{"compound": "Hf₃Rh", "space_group": "Cmcm, #63", "method": "PET-OMat-S (machine-learned potential)", "cell volume (16 atoms) [Å³]": 318.3}
{"compound": "Nb₂GaC", "space_group": "R3̄m, #166", "method": "optB86b-vdW", "conventional cell volume (hexagonal axes, Z = 3) [Å³]": 174.1, "volume per atom [Å³]": 14.51}
{"compound": "chalcopyrite MgSiAs2", "space_group": "I-42d", "method": "r2SCAN+D3(BJ)", "unit-cell volume [Å³]": 367.9, "number of atoms in the cell": 16}
{"compound": "Au₃NbTe₄", "space_group": "P4̄3m, #215", "method": "GGA-PBEsol", "conventional cell volume [Å³]": 237.6, "number of formula units Z": 1}
{"compound": "Nb₅N₆", "space_group": "P6₃/mcm, #193", "method": "GGA-PBE", "volume of the conventional unit cell [Å³]": 245.9, "number of formula units Z": 2}
{"compound": "Pt₂SbP₃", "space_group": "P2₁, #4", "method": "r2SCAN+rVV10", "unit cell volume (12 atoms) [Å³]": 207.8, "volume per atom [Å³]": 17.32}
{"compound": "Ba₂CuO₄", "space_group": "Fmmm, #69", "method": "r²SCAN", "cell volume [Å³]": 415.8, "number of formula units Z": 4}
{"compound": "Zr₂ZnSi₂", "space_group": "C2/c, #15", "method": "r²SCAN", "unit-cell volume [Å³]": 335.3, "number of atoms in the cell": 20}
{"compound": "VAu2", "space_group": "Cmcm", "method": "PET-OMATPES (a learned potential that was trained on r2SCAN), at its own relaxed structure and not DFT's", "remark": "in space group I4/mmm", "unit cell volume [Å³]": 208.8, "number of atoms in the cell": 12}
{"compound": "Li₃NbO₄", "space_group": "I4̄2m, #121", "method": "r²SCAN", "cell volume [Å³]": 181.1, "number of atoms in the cell": 16, "volume per atom [Å³]": 11.32}
{"compound": "Zn₄SSe₂Te", "space_group": "Pmm2, #25", "method": "r²SCAN", "unit-cell volume [Å³]": 186.2, "number of formula units Z": 1}
{"compound": "MoRu4Al3", "space_group": "Pmmm", "method": "PET-MAD-S 1.6 (machine-learned potential)", "unit-cell volume [Å³]": 109.4, "number of atoms in the cell": 8}
{"compound": "V₂MoO₆", "space_group": "P4₂/mnm, #136", "method": "r2SCAN+U", "unit cell volume [Å³]": 187.0, "number of atoms in the cell": 18, "volume per atom [Å³]": 10.39}
{"compound": "Sr₃Al₂Sn₂", "space_group": "Immm, #71", "method": "GGA-PBEsol", "volume of the conventional unit cell [Å³]": 432.1, "number of formula units Z": 2, "volume per atom [Å³]": 30.86}
{"compound": "Nb₂Sn", "space_group": "Cmcm, #63", "method": "r²SCAN", "volume of the conventional unit cell [Å³]": 231.6, "number of formula units Z": 4}
{"compound": "NdCo₁₂B₆", "space_group": "R3̄m, #166", "method": "GGA-PBE", "volume of the conventional unit cell (hexagonal axes, 57 atoms) [Å³]": 571.1, "volume per atom [Å³]": 10.02}